DFT results

When niobium monophosphide (NbP) (I41md, #109) is calculated with PBEsol, the unit cell volume is 124.3 Å³ and the number of atoms in the cell is 8.
We ran r2SCAN on BaPt2Si2 (I4/mmm, #139) and found that its unit cell volume (10 atoms) is 216.9 Å³.
When WMo3Ir2Pt2 (Pmm2, #25) is calculated with PET-OMat-S (machine-learned potential), the unit cell volume is 121.4 Å³, the number of formula units Z is 1 and the volume per atom is 15.18 Å³.
When Sr2ScBiO6 (I4/m, #87) is calculated with MACE-MPA-0 (machine-learned potential), the unit cell volume is 286.3 Å³ and the number of atoms in the cell is 20.
We ran LDA on Sr2MgTeO6 (C2/m) and found that its unit cell volume (20 atoms) is 241.0 Å³.
When In7AlSb8 (F-43m) is calculated with HSE06, the unit cell volume is 2191 Å³ and the number of formula units Z is 4.
When Ge7Sn (P3m1) is calculated with PET-MAD-S 1.6 (machine-learned potential), the unit cell volume (16 atoms) is 393.1 Å³.
When inverse perovskite Sc3InC is calculated with r2SCAN, the unit cell volume is 93.95 Å³ and the number of atoms in the cell is 5.